hexagonal Sc3Pd2Zn3 [P-62m]; PET-OMAD-S (machine-learned potential); elastic stiffness constant C44 46.48 GPa; Poisson's ratio (Voigt–Reuss–Hill average) 0.331; aggregate compressional wave velocity V_P 4.651 km s⁻¹; transverse acoustic velocity v_T in polycrystalline form 2.338 km s⁻¹; Debye characteristic temperature from elastic data 300.5 K